Calculated properties

| Compound | Symmetry | Case | Functional | Remark | Highest-frequency Γ mode without LO–TO splitting [cm-1] |
|---|---|---|---|---|---|
| CSe2 | P42/mnm | at 2 GPa | rVV10 | without LO-TO splitting | 1230 |
| SrCaMgSbAs | Cmc21 | - | r2SCAN+rVV10 | without LO-TO splitting | 294 |
| orthorhombic Cu<sub>2</sub>TeS | Cmc2<sub>1</sub>, orthorhombic | in the unit cell of Ag<sub>2</sub>TeS | HSE | doubtful: a control may not isolate what it is meant to, or may not be quite as described; without LO-TO splitting | 324 |
| tetragonal PtCuAl<sub>6</sub> intermetallic | P4/mmm, tetragonal | - | MACE-MPA-0 (machine-learned potential) | without LO-TO splitting | 315 |